Calculated properties

When intermetallic HfTi2Al4 in I4/mmm is calculated with r2SCAN, the ΔE_f is -0.44 eV/atom.

When the strontium palladium antimonide SrPd4Sb12 in Im-3 is calculated with r²SCAN+rVV10, the ΔE_f is -0.34 eV/atom.